Simulation summary

We ran r2SCAN on trigonal lead uranium zirconium oxide (PbUZrO6) (space group P-31c) and found that its electron density of states mass is 20 m_e, its effective density of conduction states at 300 K is 2.2e+21 per cm³, its distance to the next conduction band is 0.00 eV, its hole mass is 1.3 m_e, its hole density of states mass is 1.5 m_e and its effective density of valence states at 300 K is 4.4e+19 per cm³.